{"compound": "ZnRh2Mg3Y3", "space_group": "P-62m", "method": "r2SCAN", "DOS at the Fermi level [per eV per atom]": 0.60}
{"compound": "GaAuCa", "space_group": "Pnma", "system": "Au–Ga exchange defect, charge: 0", "method": "r2SCAN", "formation energy of a close antisite pair [eV]": 0.26}
{"compound": "Pt15PdSe16", "space_group": "Fmmm", "method": "r2SCAN", "formation energy from the elements [eV atom⁻¹]": -0.38}
{"compound": "VWIrAu", "space_group": "Pmmm", "method": "LDA", "computed energy gap [eV]": 0.00}
{"compound": "Pb2Mg2Rb3Cs", "space_group": "Pm", "method": "r2SCAN", "average phonon frequency ⟨ω⟩ [1/cm]": 81, "Debye temperature from the mean lattice vibrational frequency [K]": 155, "max. phononic bandgap width [1/cm]": 88, "zero-point energy [meV per atom]": 15.0, "specific heat c_v at 298 K [kJ/(kg K)]": 0.229}
{"compound": "BiCaO3", "space_group": "R3", "method": "r2SCAN + SOC", "VB spin splitting [meV]": 0.00, "spin splitting Δ_CB [meV]": 9, "conduction band spin splitting parameter α_c [eV Å]": 0.09}
{"compound": "cubic perovskite caesium calcium fluoride", "system": "Na(Ca)", "method": "r2SCAN with HSE06 band edges", "remark": "further charges may be stable", "acceptor ionization energy (0/−1) [eV]": 2.49, "transition level ε(0/−1) measured down from the CBM [eV]": 6.75}
{"compound": "PdHg2AgF8", "space_group": "P2/m", "method": "r2SCAN", "energy above the convex hull [meV per atom]": 51, "crystal binding energy relative to isolated atoms [eV atom⁻¹]": 2.71, "volumetric mass density [g/cc]": 6.95, "formation energy E_f calculated with spin–orbit coupling (SOC) [eV atom⁻¹]": -1.461}
{"compound": "AgSeH", "space_group": "Ama2", "method": "r2SCAN", "DOS effective mass m_d* of the conduction band [m₀]": 0.20, "effective conduction band density of states (300 K) [cm^-3]": 2.2e+18, "CB1–CB2 separation [eV]": 1.66, "hole effective mass m_h* [m₀]": 0.36, "DOS effective mass m*_DOS (holes) [m₀]": 0.51, "effective density of states in the valence band at room temperature [cm^-3]": 9.2e+18}
{"compound": "C15 Co2Ti", "space_group": "Fd-3m", "system": "Nb(Ti), 1 in 8", "method": "SOGGA11", "mean density of states in a window of roughly ±0.4 eV centred on E_F [states/eV per atom]": 1.605}
{"compound": "BeGe20Si10N40", "space_group": "Pm", "method": "HSE06", "computed energy gap [eV]": 3.92}
{"compound": "cupric molybdate", "space_group": "P-1", "method": "r2SCAN", "separation of the two highest valence bands in the VBM spin channel [eV]": 0.06}
{"compound": "CHCuN7", "space_group": "P2_12_12_1", "method": "r2SCAN+rVV10", "average net Bader charge per Cu atom [e]": 1.13, "average net Bader charge per C atom [e]": 1.09, "average net Bader charge per N atom [e]": -0.34, "average net Bader charge per H atom [e]": 0.14}
{"compound": "Ag2Sr2PAs", "space_group": "P-6m2", "method": "r2SCAN", "harmonic mean of the directional hole effective masses [m₀]": 0.069}
{"compound": "Ni4SrBaGe2", "space_group": "P-6m2", "system": "(10-10) face, top layer half a layer of Ge, then SrNi2", "method": "r2SCAN", "E_vac − E_F [eV]": 3.91}
{"compound": "Zn6Ni6Ca", "space_group": "Immm", "method": "r2SCAN", "unscreened plasma energy of the conduction electrons [eV]": 4.17, "smallest principal value of unscreened ħω_p [eV]": 3.04, "lowest bulk plasmon energy [eV]": 13.27, "LSPR quality factor −ε′/ε″ (λ = 633 nm)": 0.59, "total solar absorptance of an opaque surface [%]": 34, "T_lum (film thickness 10 nm) [%]": 29}
{"compound": "strontium nitride iodide", "space_group": "R-3m", "method": "r2SCAN+rVV10", "in-plane (ab) electron effective mass [m₀]": 0.48, "electron effective mass along [001] [m₀]": 0.57}
{"compound": "In5As2Sb3", "space_group": "R3m", "method": "PET-MAD-S 1.6 (machine-learned potential)", "elastic constant C44 [GPa]": 18.88, "isotropic Poisson ratio (VRH)": 0.305, "Vickers hardness predicted by an empirical model [GPa]": 3.216, "longitudinal sound velocity v_l (polycrystalline) [km s⁻¹]": 3.679, "S-wave velocity of the polycrystalline material [km s⁻¹]": 1.949, "Debye temperature from elastic constants [K]": 203.7}
{"compound": "V2MoIn", "space_group": "P4/mmm", "method": "r2SCAN + SOC", "V orbital moment for magnetization along the c axis [μB]": -0.023, "Mo orbital moment for magnetization along the c axis [μB]": -0.004, "orbital moment per V atom (M ∥ a) [μB]": -0.024, "orbital moment per Mo atom (M ∥ a) [μB]": -0.005}
{"compound": "digold sulfide", "space_group": "Pn-3m", "system": "conduction-band electrons", "method": "r2SCAN + SOC", "thermopower S with 1e+18 carriers/cm³ at 900 K [μV/K]": -653, "thermopower S with 1e+19 carriers/cm³ at 900 K [μV/K]": -456, "thermopower S with 1e+20 carriers/cm³ at 900 K [μV/K]": -270, "thermopower S with 1e+21 carriers/cm³ at 900 K [μV/K]": -115}
{"compound": "Ca5PdCu4", "space_group": "P4/mmm", "method": "OFR2", "mean density of states in a window of roughly ±0.2 eV centred on E_F [states/eV per atom]": 0.606}
{"compound": "MoW3Ta3", "space_group": "Cm", "system": "Bi(W) (site 1 of 3), 1 in 12", "method": "PBEsol", "mean density of states in a window of roughly ±0.4 eV centred on E_F [states/eV per atom]": 0.666}
{"compound": "molybdenum dioxydifluoride", "space_group": "Cmcm", "system": "at 300 K", "method": "r2SCAN+rVV10", "median group velocity of heat-carrying phonons along the direction of lowest thermal conductivity [km s⁻¹]": 1.3, "median relaxation time of heat-carrying phonons along the lowest-κ direction [ps]": 2.9}
{"compound": "Ba2Cm(BO3)2Cl", "space_group": "P2_1/m", "method": "r2SCAN", "electron effective mass m* [m₀]": 0.72}